{"compound": "Mg2Mn2Nb2O9", "space_group": "P-3c1", "method": "r²SCAN", "volume of the conventional unit cell [Å³]": 334.5, "number of atoms in the cell": 30}
{"compound": "LuTaO₄ (lutetium tantalate)", "space_group": "P2/c", "method": "GGA-PBE", "volume of the conventional unit cell (12 atoms) [Å³]": 149.0}